Calculated properties

* Eu2SeCl2 (space group P-3m1): r2SCAN+rVV10 unit-cell volume 139.2 Å³, number of formula units Z 1
* Nb4MoNi (space group No. 123): hybrid DFT (HSE06) unit-cell volume 97.07 Å³, number of formula units Z 1
* La5MgPtCu (space group Amm2): DFT (PBE) unit-cell volume 474.4 Å³, number of formula units Z 2
* xenon (Xe) (space group No. 69): r2SCAN+D3(BJ) unit-cell volume (8 atoms) 545.9 Å³
* Ga3B4P7 (space group No. 119): MACE-MPA-0 (machine-learned potential) unit-cell volume 417.2 Å³, number of formula units Z 2
* TiSnS2Se2 (space group No. 12): r2SCAN+rVV10 unit-cell volume 274.1 Å³, number of formula units Z 2
* SnGeSi (space group No. 44): DFT (PBEsol) unit-cell volume (Z = 4) 303.0 Å³, volume per atom 25.25 Å³
* SnSSe (space group No. 12): PBE+D3(BJ) unit-cell volume (12 atoms) 289.0 Å³, volume per atom 24.08 Å³
* Tl3InCl4 (space group No. 25): r2SCAN+rVV10 unit-cell volume 233.6 Å³, number of atoms in the cell 8, volume per atom 29.20 Å³
* CoNiSi4 (space group No. 166): GFN1-xTB (tight binding) unit-cell volume (hexagonal axes, 36 atoms) 511.6 Å³
* La2MgGa2O7 (space group No. 113): DFT (r2SCAN) unit-cell volume 344.9 Å³, number of atoms in the cell 24
* Au4Ag5In (space group C2/m): r2SCAN+D3(BJ)-ATM unit-cell volume (Z = 2) 351.0 Å³, volume per atom 17.55 Å³